DFT results

hexagonal Cu$_6$Ir$_3$Pt intermetallic (space group P$\bar{6}$m2)
functional: SevenNet-0 (machine-learned potential)
volume of the conventional unit cell: 135.0 Å³
number of atoms in the cell: 10
volume per atom: 13.50 Å³

Cs3NaNp2O9 (space group P-3m1)
functional: r2SCAN meta-GGA
volume of the unit cell: 264.8 Å³
number of formula units Z: 1

orthorhombic Ga$_5$GeP$_3$S (space group C222$_1$)
functional: r2SCAN meta-GGA
conventional cell volume: 837.6 Å³
number of atoms in the cell: 40

CuTlTe2 (space group I-42d)
functional: r2SCAN meta-GGA
unit cell volume: 503.1 Å³
number of atoms in the cell: 16

orthorhombic rubidium barium zinc fluoride RbBaZnF$_6$ (space group Imma)
functional: r2SCAN meta-GGA
cell volume: 649.8 Å³
number of formula units Z: 4
volume per atom: 18.05 Å³

PdSeS (space group P21/c)
functional: MACE-MPA-0 (machine-learned potential)
remark: doubtful: it relaxed to a cell whose proportions differ from the given one's by over 8%
volume of the conventional unit cell (12 atoms): 280.7 Å³
volume per atom: 23.39 Å³

tetragonal lithium yttrium vanadium oxide LiYVO$_4$ (space group P4/nmm)
functional: PBE+U
volume of the unit cell (14 atoms): 166.3 Å³
volume per atom: 11.88 Å³

scheelite-type calcium molybdate
functional: PET-OMat-S (machine-learned potential)
cell volume V: 322.5 Å³
number of atoms in the cell: 24

trigonal lead magnesium selenide PbMg$_2$Se$_3$ (space group P$\bar{3}$m1)
functional: RPBE
cell volume: 147.4 Å³
number of atoms in the cell: 6

monoclinic HgMn$_3$S$_2$Te$_2$ (space group Cm)
functional: PET-OMat-S (machine-learned potential)
remark: doubtful
cell volume (Z = 4): 888.2 Å³
volume per atom: 27.76 Å³

CoCrO4 (space group Cmcm)
functional: GGA-PBEsol
unit cell volume (24 atoms): 249.9 Å³
volume per atom: 10.41 Å³

Mg2SbN (space group R-3m)
functional: HSE06 hybrid DFT
unit cell volume (hexagonal axes): 198.8 Å³
number of atoms in the cell: 12
volume per atom: 16.56 Å³